Calculated properties

NaCdVO4 (space group Cmcm), (100) surface, ending in O over NaCdVO2 by r2SCAN → outer atoms move out from slab middle (O) -0.09 Å
Ca2HfS4 (space group Cmmm), (201) surface, ending in S over Ca2HfS2 by r2SCAN → outer atoms move out from slab middle (S) -0.07 Å
tetragonal Sr2CaAg2(1 0 0) slab (space group No. 127), terminated by a half-occupied layer of Ca over Ag by r2SCAN → outer atoms move out from slab middle (Ca) -0.04 Å
scheelite-type KTcO4(1 0 1) slab, terminated by O over O, Tc and O by r2SCAN → outer atoms move out from slab middle (O) -0.10 Å
orthorhombic SrPtIn4(1 1 2) slab (space group No. 63), terminated by In over Pt by r2SCAN → outer atoms move out from slab middle (In) 0.07 Å
rhombohedral Fe3Co2Al3(11-20) slab (space group No. 160), terminated by Fe3Co2Al3 over Fe3Co2Al3 by r2SCAN → outer atoms move out from slab middle (Al) 0.13 Å, outer atoms move out from slab middle (Co) -0.06 Å
tetragonal CaAu2Ge2(1 0 1) slab (space group No. 139), terminated by a half-occupied layer of Ca over Au by r2SCAN → outer atoms move out from slab middle (Ca) -0.41 Å
alpha-Al2O3(01-12) slab, terminated by O over Al by r2SCAN → outer atoms move out from slab middle (O) -0.05 Å
cubic PbLa3I3(1 1 0) slab (space group No. 214), terminated by a half-occupied layer of La2I4 over PbLa3I3 by r²SCAN+rVV10 → outer atoms move out from slab middle (La) -0.38 Å, outer atoms move out from slab middle (I) -0.02 Å
monoclinic Sr2InGa2(0 1 0) slab (space group No. 12), terminated by Sr2InGa2 over Sr2InGa2 by r2SCAN → outer atoms move out from slab middle (In) 0.07 Å, outer atoms move out from slab middle (Sr) 0.06 Å
Bi2CoO3(SO4) (space group Pbcm), (121) surface, ending in O over Co (out of CoO), O (out of CoO) and BiO by r²SCAN+U+rVV10 → outer atoms move out from slab middle (O) 0.02 Å
cubic TaRuAs(1 1 0) slab (space group No. 216), terminated by TaRuAs over TaRuAs by r2SCAN → outer atoms move out from slab middle (Ta) -0.08 Å, outer atoms move out from slab middle (Ru) -0.07 Å, outer atoms move out from slab middle (As) 0.07 Å
rhombohedral La3Pd4(11-20) slab (space group No. 148), terminated by a half-occupied layer of Pd over La, Pd, La, Pd, La, 2 Pd, La and Pd by r2SCAN → outer atoms move out from slab middle (Pd) -0.75 Å
orthorhombic Ba3Ti2O7(0 1 0) slab (space group No. 42), terminated by BaO over TiO2 by r2SCAN → outer atoms move out from slab middle (Ba) -0.01 Å, outer atoms move out from slab middle (O) -0.02 Å
Ca3AsN (space group Pm-3m), (210) surface, ending in half a plane of CaAs over Ca2N by r2SCAN → outer atoms move out from slab middle (Ca) -0.42 Å, outer atoms move out from slab middle (As) -0.42 Å
ScNb4C4 (space group I4/m), (101) surface, ending in Nb over C and Nb by r2SCAN → outer atoms move out from slab middle (Nb) -0.17 Å
cubic ordered In0.875Al0.125Sb(1 0 0) slab (space group No. 216), terminated by a half-occupied layer of In over 4 Sb by r²SCAN+rVV10 → outer atoms move out from slab middle (In) -1.41 Å
monoclinic CaCr(PO4)2(0 0 1) slab (space group No. 12), terminated by a half-occupied layer of Ca over O by r2SCAN → outer atoms move out from slab middle (Ca) -0.38 Å
D0a MoNi3(0 0 1) slab, terminated by 2 Ni over MoNi by r2SCAN → outer atoms move out from slab middle (Ni) -0.12 Å
zinc-blende MnSe(1 1 0) slab (space group No. 216), terminated by MnSe over MnSe by r2SCAN → outer atoms move out from slab middle (Mn) -0.55 Å, outer atoms move out from slab middle (Se) 0.15 Å
monoclinic YCrO4F(1 1 0) slab (space group No. 12), terminated by a half-occupied layer of O over a half-occupied layer of O and Cr by r2SCAN → outer atoms move out from slab middle (O) 0.08 Å
Tm2NiSn6 (space group Cmmm), (110) surface, ending in Sn over Tm by r2SCAN → outer atoms move out from slab middle (Sn) -0.05 Å
triclinic SiO2(0 1 0) slab (space group No. 2), terminated by O over Si by r2SCAN → outer atoms move out from slab middle (O) 0.06 Å
monoclinic K4Na2Si6O15(1 0 -1) slab (space group No. 15), terminated by K over K, Na, O, O, O and Si by r2SCAN → outer atoms move out from slab middle (K) -0.52 Å
monoclinic Co2Al9(1 1 1) slab (space group No. 14), terminated by Al over Al and 2 Al by r2SCAN → outer atoms move out from slab middle (Al) -0.12 Å
monoclinic TeSe2(1 1 1) slab (space group No. 12), terminated by a half-occupied layer of TeSe2 over TeSe2 by r²SCAN+rVV10 → outer atoms move out from slab middle (Te) 0.03 Å
tetragonal BaCu2Sb2(1 0 1) slab (space group No. 139), terminated by Sb over Cu, Ba and Sb by r2SCAN → outer atoms move out from slab middle (Sb) 0.03 Å
Y5Ge4 (space group Cmce), (100) surface, ending in Ge over 2 Y by r2SCAN → outer atoms move out from slab middle (Ge) -0.09 Å
rhombohedral LaFeO3(11-20) slab, terminated by 2 O over O by r²SCAN+U → outer atoms move out from slab middle (O) -0.26 Å
Y3Ge7 (space group Cmmm), (110) surface, ending in half a plane of Ge over Ge and Ge by r2SCAN → outer atoms move out from slab middle (Ge) 0.07 Å
GdAlO3 (space group Imma), (110) surface, ending in half a plane of GdO over O by r2SCAN → outer atoms move out from slab middle (O) -0.22 Å, outer atoms move out from slab middle (Gd) 0.01 Å
orthorhombic Y3Pt2Si2(0 1 0) slab (space group No. 63), terminated by 2 Y (out of Y2Pt) over Pt (out of Y2Pt) and 2 Si by r2SCAN → outer atoms move out from slab middle (Y) -0.28 Å